{"compound": "tetragonal Nb6NiPd", "space_group": "I4/mmm", "method": "r²SCAN", "Ni-site V_zz [×10²¹ V/m²]": -1.15, "EFG asymmetry parameter η at the Ni site": 0.00, "Ni quadrupolar coupling constant C_Q (absolute value) [MHz]": 4.49, "frequency of the uppermost Ni NQR line [MHz]": 2.24, "Pd-site V_zz [×10²¹ V/m²]": -4.01, "EFG asymmetry parameter η at the Pd site": 0.00}
{"compound": "Sc2HfRh3", "space_group": "Cmmm", "method": "r²SCAN", "Sc-site V_zz [×10²¹ V/m²]": -0.26, "EFG asymmetry parameter η at the Sc site": 0.01, "Sc quadrupolar coupling constant C_Q (absolute value) [MHz]": 1.37, "frequency of the uppermost Sc NQR line [MHz]": 0.294, "Hf-site V_zz [×10²¹ V/m²]": 2.79, "EFG asymmetry parameter η at the Hf site": 0.00}
{"compound": "orthorhombic Y2Ru3Ge5", "space_group": "Ibam", "method": "r²SCAN", "Y-site V_zz [×10²¹ V/m²]": 3.46, "EFG asymmetry parameter η at the Y site": 0.27}
{"compound": "tetragonal MnNi2RhN", "space_group": "P4/mmm", "method": "r²SCAN", "Mn-site V_zz [×10²¹ V/m²]": -6.27, "EFG asymmetry parameter η at the Mn site": 0.00, "Mn quadrupolar coupling constant C_Q (absolute value) [MHz]": 50.0, "frequency of the uppermost Mn NQR line [MHz]": 15.0, "Ni-site V_zz [×10²¹ V/m²]": 2.37, "EFG asymmetry parameter η at the Ni site": 0.63}
{"compound": "orthorhombic C12H12Br2CdN4O6", "space_group": "Fdd2", "method": "r2SCAN+rVV10", "Cd-site V_zz [×10²¹ V/m²]": 1.37, "EFG asymmetry parameter η at the Cd site": 0.46, "Br-site V_zz [×10²¹ V/m²]": -15.6, "EFG asymmetry parameter η at the Br site": 0.18, "Br quadrupolar coupling constant C_Q (absolute value) [MHz]": 117, "frequency of the uppermost Br NQR line [MHz]": 58.6}
{"compound": "Tl3YI6", "space_group": "C2", "method": "r2SCAN+rVV10", "Y-site V_zz [×10²¹ V/m²]": 0.47, "EFG asymmetry parameter η at the Y site": 0.26}
{"compound": "monoclinic SbAsSe3", "space_group": "P2_1/m", "method": "r2SCAN+rVV10", "Sb-site V_zz [×10²¹ V/m²]": -19.1, "EFG asymmetry parameter η at the Sb site": 0.05, "Sb quadrupolar coupling constant C_Q (absolute value) [MHz]": 250, "frequency of the uppermost Sb NQR line [MHz]": 75.0, "As-site V_zz [×10²¹ V/m²]": -8.51, "EFG asymmetry parameter η at the As site": 0.34}
{"compound": "Hf2ZrS6", "space_group": "C2/m", "method": "r2SCAN+rVV10", "Hf-site V_zz [×10²¹ V/m²]": -1.32, "EFG asymmetry parameter η at the Hf site": 0.27, "Hf quadrupolar coupling constant C_Q (absolute value) [MHz]": 107, "frequency of the uppermost Hf NQR line [MHz]": 22.8, "Zr-site V_zz [×10²¹ V/m²]": -0.65, "EFG asymmetry parameter η at the Zr site": 0.26}